boron nitride (BN) (P6_3/mmc)
functional: r²SCAN+rVV10
heat of formation: -1.40 eV atom⁻¹
observed: formation enthalpy -59.97 kcal/mol (hexagonal, 298 K, fluorine combustion calorimetry)

RbHfF5 (Cmce), Sr on Rb's site
functional: r²SCAN with HSE06 band edges
remark: further charges may be stable
trap level Et − Ev (0/1+): 7.31 eV
trap depth Ec − Et (0/1+): 1.81 eV

La2ScPt4Ge3 (P-4m2)
functional: r2SCAN
elastic shear modulus: 24.7 GPa
modulus of elasticity: 69.3 GPa
transverse contraction ratio: 0.41
volumetric mass density: 10.9 g/cm³
bulk modulus (K): 122 GPa
universal anisotropy factor AU: 1.1

zirconium diarsenide (ZrAs2) (Pnma), free carriers (electrons)
functional: HSE06 + SOC
thermoelectric power (TEP) at 900 K with doping of 1e+18 per cubic centimetre: -7 μV K⁻¹
thermoelectric power (TEP) at 900 K with doping of 1e+19 per cubic centimetre: -7 μV K⁻¹
thermoelectric power (TEP) at 900 K with doping of 1e+20 per cubic centimetre: -12 μV K⁻¹
thermoelectric power (TEP) at 900 K with doping of 1e+21 per cubic centimetre: -37 μV K⁻¹